First-principles data

MACE-MPA-0 (machine-learned potential) predicts that VMo (P4/nmm) has a single-crystal elastic constant C44 of 46.68 GPa, a Voigt-Reuss-Hill Poisson ratio ν_VRH of 0.375, an aggregate compressional wave velocity V_P of 6.504 km s⁻¹, a polycrystalline shear wave velocity of 2.910 km s⁻¹ and a θ_D from elastic constants of 399.1 K.
r²SCAN with HSE06 band edges gives Ba_Sr in BaSr2O3 (P-3m1) (at the defect's most favorable μ limit) (remark: further charges may be stable) an E_form (E_F at midgap) of 0.32 eV.
r²SCAN+U predicts that quadruple perovskite CaCu3Mn4O12 has a second-order elastic constant C11 of 431 GPa, a second-order elastic constant C12 of 115 GPa and a second-order elastic constant C44 of 117 GPa.
r²SCAN gives BaSr3Se3Te (Pmmm) (remark: doubtful) an electron effective mass of 0.40 m_0.
PBEsol predicts that CoPtNi2Si4 (Pm) (under uniaxial strain of +2% in the [100] direction, other dimensions fixed) has a density of states N(E) averaged over approximately E_F ± 0.2 eV of 0.283 states/eV per atom and an axial stress under uniaxial loading (tensile positive) of 5.693 GPa.
r²SCAN+SOC gives free holes in ZrCuGeAs (P4/nmm) (remark: The undoped crystal's own electrons and holes change the coefficient by 10 μV/K or more up to 10²¹ per cm³ at 300 K, up to 10²¹ at 600 K and up to 10²¹ at 900 K, and the second set's often at heavier doping and lower temperature too. Those values, of which some even have their sign reversed, hang on the overlap, and on giving electrons and holes the same relaxation time. r2SCAN can close a real gap) a (S²σ/τ)_max at T = 900 K of 1.3 ×10¹⁰ W/(m K² s).
r²SCAN predicts that orthorhombic CaGeO3 perovskite has a highest polar longitudinal optical phonon frequency of 763 1/cm.
r²SCAN gives YHfPt (P4/nmm) a Re ε_r at 633 nm wavelength of -0.87 and an imaginary dielectric function ε_2(633 nm) of 19.
r²SCAN predicts that TbPO4 (I4_1/amd) has a shear modulus G of 64.7 GPa, a tensile modulus of 170 GPa, a ν of 0.32, a theoretical density of 5.82 g/cc, a B of 150 GPa and a universal elastic anisotropy index of 3.6.
r²SCAN+rVV10 predicts that the V2WMo2O12 (001) surface (P2_1/c) has a surface ionization potential (IP) of 6.0 eV.
PET-OMat-S (machine-learned potential) predicts that InAl3P4 (P3m1) (remark: without LO-TO splitting) has a top zone-centre optical mode of 448 1/cm.
r²SCAN predicts that Sr3LaAl3TaO12 (Amm2) has a n(La 5d) per atom summed over filled states of 1.1, an occupied La 5d band centre relative to E_F of -2.60 eV, a n(La 4f) per atom summed over filled states of 0.2, an occupied La 4f band centre relative to E_F of -1.62 eV, a n(Al 3p) per atom summed over filled states of 0.7 and an occupied Al 3p band centre relative to E_F of -3.73 eV.
r²SCAN predicts that La8Sn5Sb (I-4) has a calculated electronic band gap of 0.0 eV.
r²SCAN predicts that MgPd3As2 (C2/m) has a Pd 4d PDOS at E_F (states/eV/Pd atom) of 0.26, an As 4s PDOS at E_F (states/eV/As atom) of 0.050 and an As 4p PDOS at E_F (states/eV/As atom) of 0.40.
r²SCAN predicts that Ni5SnB (P4/mmm) has a minimum Ni–B interatomic distance of 2.12 Å and a minimum Ni–Sn interatomic distance of 2.51 Å.
r²SCAN gives Ni substituting for Cu (next to 6 Co and 6 Cu) in Co2Ag3Cu3 (R-3m) (8.33% Ni) (remark: doubtful: differences from other cells or methods may come from unequal k-meshes, smearings or other settings) a total magnetic moment per cell of 16.08 Bohr magnetons.
PBEsol gives YCuS2 (P3m1) a θ_D from elastic constants of 352.5 K.
r²SCAN with the coupling to phonons predicts that TiNi3Al2 (P-3m1) has an electronic heat capacity coefficient calculated with r2SCAN, after any correction for spin-orbit interaction of 10.81 mJ/(mol K²).
r²SCAN+rVV10 gives LiAg2NbSe4 (P-42m) an E_hull of 35 meV/atom, an energy of cohesion of 3.86 eV atom⁻¹ and a theoretical density of 4.57 g/cc.
HSE06 predicts that MgIn2Ge (P4/mmm) has a calculated electronic band gap of 0.0 eV.
r²SCAN predicts that Ca2Ni2In (Immm) has an imaginary part of the dielectric constant due to interband transitions at 3 eV of 8.9 and an imaginary part of the dielectric constant due to interband transitions at 5 eV of 3.2.
HSE06+SOC predicts that free holes in Al2MoO6 (P4_2/mnm) has a (S²σ/τ)_max at room temperature of 5.5 ×10¹⁰ W/(m K² s), a (S²σ/τ)_max at T = 600 K of 15 ×10¹⁰ W/(m K² s) and a (S²σ/τ)_max at T = 900 K of 25 ×10¹⁰ W/(m K² s).
r²SCAN predicts that the Ba24RhSn7O40 (110) surface (I-4) has a surface formation energy of 0.7 J/m^2.
r²SCAN+U gives KIn2NpI6 (R3) a total magnetic moment per atom of 0.4 μ_B/atom.